Compound; Space group; Functional; Result
tetragonal ZnGaAlTe4; I-4; r²SCAN+rVV10; "√⟨u²⟩ per Cartesian component for Zn at 298 K 0.123 angstrom; √⟨u²⟩ per Cartesian component for Ga at 298 K 0.114 angstrom; √⟨u²⟩ per Cartesian component for Al at 298 K 0.109 angstrom; √⟨u²⟩ per Cartesian component for Te at 298 K 0.108 angstrom"
hexagonal ZrMn6Ge6; P6/mmm; r2SCAN meta-GGA; "√⟨u²⟩ per Cartesian component for Zr at 298 K 0.067 angstrom; √⟨u²⟩ per Cartesian component for Mn at 298 K 0.062 angstrom; √⟨u²⟩ per Cartesian component for Ge at 298 K 0.071 angstrom"
Cs2KMn(CN)6; P21/c; r2SCAN meta-GGA; "√⟨u²⟩ per Cartesian component for Cs at 298 K 0.218 angstrom; √⟨u²⟩ per Cartesian component for K at 298 K 0.178 angstrom; √⟨u²⟩ per Cartesian component for Mn at 298 K 0.157 angstrom; √⟨u²⟩ per Cartesian component for C at 298 K 0.185 angstrom; √⟨u²⟩ per Cartesian component for N at 298 K 0.238 angstrom"
MgSc2Te4; Fd-3m; r²SCAN+rVV10; "√⟨u²⟩ per Cartesian component for Mg at 298 K 0.122 angstrom; √⟨u²⟩ per Cartesian component for Sc at 298 K 0.119 angstrom; √⟨u²⟩ per Cartesian component for Te at 298 K 0.113 angstrom"
monoclinic Al2V2O7; C2/c; r²SCAN+U; "√⟨u²⟩ per Cartesian component for Al at 298 K 0.073 angstrom; √⟨u²⟩ per Cartesian component for V at 298 K 0.079 angstrom; √⟨u²⟩ per Cartesian component for O at 298 K 0.095 angstrom"
orthorhombic TaPt3; Pmmn; r2SCAN meta-GGA; "√⟨u²⟩ per Cartesian component for Ta at 298 K 0.059 angstrom; √⟨u²⟩ per Cartesian component for Pt at 298 K 0.062 angstrom"
NiCr2TiO6; R3; r²SCAN+U; "√⟨u²⟩ per Cartesian component for Ni at 298 K 0.062 angstrom; √⟨u²⟩ per Cartesian component for Cr at 298 K 0.054 angstrom; √⟨u²⟩ per Cartesian component for Ti at 298 K 0.058 angstrom; √⟨u²⟩ per Cartesian component for O at 298 K 0.066 angstrom"
orthorhombic Ca2MgPt2; Immm; r2SCAN meta-GGA; "√⟨u²⟩ per Cartesian component for Ca at 298 K 0.097 angstrom; √⟨u²⟩ per Cartesian component for Mg at 298 K 0.100 angstrom; √⟨u²⟩ per Cartesian component for Pt at 298 K 0.093 angstrom"